Calculated properties

r2SCAN gives tetragonal In2AlP3 (I-4m2) a volume of the conventional unit cell (12 atoms) of 286.3 Å³. r²SCAN+rVV10 predicts that β-YPS has a cell volume V (22 atoms) of 284.6 Å³. r2SCAN predicts that Y4Sb2O (I4/mmm) has a cell volume (14 atoms) of 341.9 Å³. LDA predicts that cubic ordered GaSb0.25As0.75 (P-43m) has a volume of the unit cell (8 atoms) of 188.7 Å³. r2SCAN gives Zr4Ir4Cu4Al3Ga (P-43m) a volume of the conventional unit cell of 248.6 Å³ and a number of formula units Z of 1. PBEsol predicts that hexagonal TiSiC2 (P63mc) has a conventional cell volume of 92.45 Å³ and a number of formula units Z of 2. EAM (force field) gives CoAu5 (Cmmm) (remark: not the ground state; doubtful: it relaxed to a cell whose proportions differ from the given one's by over 8%) a unit-cell volume of 191.8 Å³ and a number of atoms in the cell of 12. LDA predicts that BeCu2SiS4 (I-42m) has a volume of the unit cell of 254.4 Å³ and a number of formula units Z of 2.